Calculated properties

Crystal; Space group; Method; Result
Sr₄SnSe₅; I4; r2SCAN+rVV10; "centroid of the Sr-projected phonon DOS 116 cm⁻¹; centroid of the Sn-projected phonon DOS 80 cm⁻¹; centroid of the Se-projected phonon DOS 119 cm⁻¹"
LaCoSeO6; P312; r2SCAN+U; "centroid of the La-projected phonon DOS 122 cm⁻¹; centroid of the Co-projected phonon DOS 351 cm⁻¹; centroid of the Se-projected phonon DOS 329 cm⁻¹; centroid of the O-projected phonon DOS 482 cm⁻¹"
cubic indium nitride; -; r²SCAN; "centroid of the In-projected phonon DOS 157 cm⁻¹; centroid of the N-projected phonon DOS 509 cm⁻¹"
Ba₂Ag₂AsP; P6̄m2; r2SCAN+rVV10; "centroid of the Ba-projected phonon DOS 87 cm⁻¹; centroid of the Ag-projected phonon DOS 94 cm⁻¹; centroid of the As-projected phonon DOS 137 cm⁻¹; centroid of the P-projected phonon DOS 199 cm⁻¹"